Q: What does r²SCAN give for Ni5PtSe8 (F-43m)?
A: The EFG tensor eigenvalue Vzz for Pt is 0.00 ×10²¹ V/m².

Task: estimate the HSE06 result for Co3Se8 (R-3).
Answer: calculated spin-resolved band gap (one channel) 1.59 eV

Task: estimate the r²SCAN result for the lithium bismuth magnesium fluoride LiBiMgF6 (P-31c).
Answer: calculated energy gap 5.72 eV

Q: What does r²SCAN give for the yttrium platinum gallium boride Y2Pt6GaB (R-3m)?
A: The CIELAB lightness L* is 79, the colour parameter a* is -2, the CIE 1976 b* coordinate is -1 and the C* (CIELAB color) is 2.

Q: What does r²SCAN give for Li3PaNp3S8 (R-3m)?
A: The energy above hull (E_hull) is 48 meV/atom, the cohesive energy Ec is 5.08 eV atom⁻¹ and the density is 5.78 g/cm^3.

Q: What does r²SCAN with HSE06 band edges give for a calcium dopant on a samarium site in samarium(III) iodate (P21/c) (equilibrated with the crystal's decomposition phases)?
A: The E_form at the VBM (q = +1) is 1.56 eV, the E_form at the VBM (q = 0) is 1.76 eV and the E_form at the VBM (q = -1) is 2.89 eV.

Task: estimate the r²SCAN+rVV10 result for P63/mmc La(0001) on Fm-3m HfN(100).
Answer: work of separation per unit area 1.89 J/m², shortest interfacial contact distance 2.77 angstrom and Φ(La) − Φ(HfN) 1.21 eV

Q: What does r²SCAN give for intermetallic ZrTiRu (P4/nmm)?
A: The CIELAB lightness L* is 79, the colour parameter a* is -1, the CIE 1976 b* coordinate is 0.00 and the C* (CIELAB color) is 1.

Task: estimate the r²SCAN+rVV10 result for a-Ge–Sb–Te (25 at.% Ge, 25 at.% Sb and 50 at.% Te) (remark: a learned potential made the glass; this method failed its lab check; its conductivities tend to be low).
Answer: κ at room temperature in the Allen-Feldman model 0.161 W/(m K) and thermal diffusivity κ/(ρc) at room temperature 0.129 mm²/s

Q: What does r²SCAN+rVV10 give for C7H7LiO4 (P21/c)?
A: The calculated monolayer bandgap Eg is 3.59 eV and the calculated Eg,dir (monolayer) is 3.70 eV.

Q: What does r²SCAN give for the cadmium zinc sulfide CdZn3S4 (P-43m) (at a temperature of 300 K)?
A: The cubic anharmonic force as a percentage of the harmonic force at classical thermal displacements is 21, the percent of heat-carrying phonon scattering due to four-phonon processes is 19 and the percentage of lattice thermal conductivity from wave-like tunnelling is 1.

Task: estimate the r²SCAN+rVV10 result for Hg3GaAsSCl4 (P63mc).
Answer: Ga–Cl nearest-neighbor distance 2.18 angstrom, Hg–S nearest-neighbor distance 2.42 angstrom and Hg–As nearest-neighbor distance 2.48 angstrom